Computed values

At the TASK level, L12 Pd3Ti shows a DOS within ~0.4 eV of EF of 0.783 states/eV per atom.
At the MS1 level, orthorhombic Bi2Sc4AsTe (space group #65) shows a DOS within ~0.4 eV of EF of 0.365 states/eV per atom and an alloy formation enthalpy from the Cmmm parent compounds Sc4Bi3Te and Sc4As3Te of 14.30 meV atom⁻¹.
According to DFT-r2SCAN, Zr_Ti (site 2 of 2) in orthorhombic NbTi3Ge8 (space group #21) (on 1 of 6 sublattice sites) has a DOS within ~0.4 eV of EF of 0.307 states/eV per atom.
According to DFT-PBEsol, orthorhombic Pd2Ag4SrBa (space group #38) (periodic 1/1 multilayer) has a DOS within ~0.4 eV of EF of 0.372 states/eV per atom.